distrontium rhodate in I4/mmm | r2SCAN meta-GGA | volume of the unit cell (Z = 2): 191.1 Å³
ZnGaCr4Se8 in F-43m | r2SCAN meta-GGA | volume of the unit cell (56 atoms): 1192 Å³
CaPaO2N in I4/mcm | r2SCAN meta-GGA | volume of the unit cell (20 atoms): 304.4 Å³
Y2MgAl4TiO12 in Pm | r2SCAN meta-GGA | volume of the unit cell: 191.2 Å³ | number of formula units Z: 1
GaLuSe2 in R3m | r2SCAN meta-GGA | volume of the unit cell (hexagonal axes, 12 atoms): 311.9 Å³
Co7Ti2 in Fmmm | PET-OMat-S (machine-learned potential) | volume of the unit cell: 426.9 Å³ | number of formula units Z: 4
SnKH in Ama2 | r2SCAN meta-GGA | volume of the unit cell: 333.1 Å³ | number of formula units Z: 4
Cu3Au-type Cu3Pd | PET-OMATPES (a learned potential that was trained on r2SCAN), at its own relaxed structure and not DFT's | volume of the unit cell (Z = 1): 49.56 Å³ | volume per atom: 12.39 Å³
CrNaSe2 in R-3m | DFT-LDA | volume of the unit cell (hexagonal axes, 12 atoms): 233.9 Å³
lithium thiogallate in Pmn21 | MACE-MPA-0+D3(BJ) (machine-learned potential) | volume of the unit cell (8 atoms): 157.3 Å³
SbTaBr8 in P2/m | r2SCAN+D3(BJ)-ATM | volume of the unit cell: 317.9 Å³ | number of atoms in the cell: 10
SnNa2Br4 in Cmmm | rev-vdW-DF2 | volume of the unit cell: 437.6 Å³ | number of atoms in the cell: 14
HgZnSeTe in R3m | Stillinger-Weber (force field) | volume of the unit cell (hexagonal axes): 332.3 Å³ | number of formula units Z: 3
Pt2Ti2S7Te in Cm | r2SCAN+D3(BJ) | volume of the unit cell: 478.5 Å³ | number of formula units Z: 2
LaCoSb2 in P4/nmm | PET-OMat-S (machine-learned potential) | volume of the unit cell (8 atoms): 195.8 Å³ | volume per atom: 24.48 Å³
Ga5Ti3 in Pmmm | r2SCAN meta-GGA | volume of the unit cell (Z = 1): 123.6 Å³ | volume per atom: 15.45 Å³
ScInCu2Se3S in P1 | DFT (PBEsol) | volume of the unit cell (8 atoms): 182.9 Å³
xenotime YPO4 in I41/amd | DFT (PBEsol) | volume of the unit cell: 285.0 Å³ | number of formula units Z: 4
InPd5Y2 in I4mm | r2SCAN meta-GGA | volume of the unit cell: 294.7 Å³ | number of formula units Z: 2
Cu2BaGe in P63/mmc | HSE06 hybrid DFT | volume of the unit cell: 180.3 Å³ | number of atoms in the cell: 8
Al2NP in P3m1 | r2SCAN meta-GGA | volume of the unit cell (Z = 1): 59.99 Å³
3C-aluminum nitride | DFT-LDA | volume of the unit cell: 81.84 Å³ | number of atoms in the cell: 8 | volume per atom: 10.23 Å³
Hg2PbSe2Te in Immm | WC | volume of the unit cell: 316.7 Å³ | number of formula units Z: 2 | volume per atom: 26.39 Å³
TlTaSe3 in Pnma | r2SCAN+rVV10 | volume of the unit cell (20 atoms): 513.8 Å³
W9V2Nb in Immm | HSEsol | volume of the unit cell: 364.9 Å³ | number of atoms in the cell: 24 | volume per atom: 15.20 Å³
In2YRbI6 in R3 | HSE06 hybrid DFT | volume of the unit cell (hexagonal axes, 30 atoms): 1481 Å³
Ti2Pb3O7 in I4/mmm | SevenNet-l3i5 (machine-learned potential) | volume of the unit cell (24 atoms): 328.8 Å³
Sc2Rh3Au3 in P4mm | r2SCAN+rVV10 | volume of the unit cell: 127.9 Å³ | number of formula units Z: 1 | volume per atom: 15.99 Å³
BeNiO3 in R3m | r2SCAN+rVV10 | volume of the unit cell (hexagonal axes): 131.8 Å³ | number of formula units Z: 3 | volume per atom: 8.790 Å³
Ru4MnSr10O20 in I4/mmm | r2SCAN meta-GGA | volume of the unit cell (Z = 2): 950.6 Å³
Co2Mn5O8 in P21 | r2SCAN+U | volume of the unit cell (30 atoms): 395.4 Å³
AlNaCs2Br5F in I4mm | r2SCAN meta-GGA | volume of the unit cell: 599.6 Å³ | number of formula units Z: 2 | volume per atom: 29.98 Å³